Within r2SCAN, In₃Se₂ [R3̄m] is found to have a Tc using a Morel–Anderson pseudopotential μ* of 0.10 of 1.0 K and a Tc using a Morel–Anderson pseudopotential μ* of 0.16 of 0.27 K. Within MS0, PdTeSe [P3m1] is found to have a near-Fermi-level density of states (DOS, window half-width ≈ 0.2 eV) of 0.400 states/eV per atom and a mean Fermi velocity ⟨vF⟩ of 6.205 10⁵ m/s. Ti₆C₃O₂ [C2/m] was studied in r2SCAN, where its average volume per atom equals 10.8 A^3/atom. Lu2RuO6 [C2/c] was studied in r2SCAN, where its net magnetization equals 0.00 μB/atom. FeRh4CuGa2 [P4/mmm] was studied in PBEsol, where its heat of formation equals -0.41 eV atom⁻¹. Within r2SCAN+rVV10 shifted to the HSE06 gap, C₁₉H₁₅N₃ [P1̄] is found to have a refractive index at 589 nm nearly normal to the ac plane of 1.71, a refractive index at 589 nm in a direction 39° from the a axis of 1.88 and a principal refractive index at 589 nm (axis inclined 31° to c) of 2.11. Sc3TiRu4 [P4/mmm] was studied in r2SCAN, where its average QTAIM charge of Sc equals 1.47 e, its average QTAIM charge of Ti equals 1.42 e and its average QTAIM charge of Ru equals -1.46 e. AlAsS₄ [I222] was studied in r2SCAN+rVV10, where its mean Bader atomic volume of aluminum equals 5.3 Å³, its mean Bader atomic volume of arsenic equals 14.1 Å³ and its mean Bader atomic volume of sulfur equals 33.5 Å³.